Calculated properties

r²SCAN predicts that Fr2KCmF6 [I4/m] has a site moments (Cm) of 6.35 μB. r²SCAN+rVV10 gives RbSbSe3Sn [P21/m] a mean Bader basin volume (Rb) of 29.3 Å³, a mean Bader basin volume (Sn) of 25.1 Å³, a mean Bader basin volume (Sb) of 21.9 Å³ and a mean Bader basin volume (Se) of 36.9 Å³. r²SCAN+rVV10 gives Ac3Na4S8Sb [R-3m] an electrons per atom (filled shells, Ac 6d) of 1.8, an electrons per atom (filled shells, Ac 5f) of 0.5, a band centre from the valence band top (filled shells, Ac 5f) of -2.65 eV, an electrons per atom (filled shells, Sb 5s) of 1.9, a band centre from the valence band top (filled shells, Sb 5s) of -7.49 eV and an electrons per atom (filled shells, Sb 5p) of 2.2. HLE17 predicts that Br5Cs2HfI [I4mm] ((110) biaxial strain, ε = +2%) (remark: doubtful) has a hole mass (harmonic mean over directions) of 1.508 m_e.